DFT results

We ran HSE06 on Al3NiHf2 in R-3m and found that its volume of the unit cell (hexagonal axes) is 291.8 Å³ and its number of formula units Z is 3.
We ran PBEsol on V6N in P-31m and found that its conventional cell volume (Z = 1) is 84.88 Å³.
We ran PET-OMAD-S (machine-learned potential) on PdCsBr3 in C2/c and found that its volume of the unit cell (Z = 4) is 675.9 Å³.
When Cu5Ni in C2/m is calculated with r2SCAN, the conventional cell volume is 134.7 Å³, the number of formula units Z is 2 and the volume per atom is 11.22 Å³.
When InScF6 in I4/m is calculated with r2SCAN0, the conventional cell volume (16 atoms) is 261.3 Å³.
When InAcTe2 in P2_1/m is calculated with r2SCAN+SOC, the conventional cell volume is 274.2 Å³ and the number of atoms in the cell is 8.
When Ti3Ir2NiAl3 in P-62m is calculated with LDA, the cell volume V (Z = 1) is 127.6 Å³ and the volume per atom is 14.18 Å³.
When BaAu2P4 in Fddd is calculated with HSE06, the unit cell volume is 1311 Å³, the number of formula units Z is 8 and the volume per atom is 23.41 Å³.